Computed values

C11H8Cl2N2O2 (space group P-1) was studied in r²SCAN+rVV10, where its energy above hull equals 370 meV/atom, its cohesive energy equals 4.99 eV/atom and its density equals 1.66 g/cm³.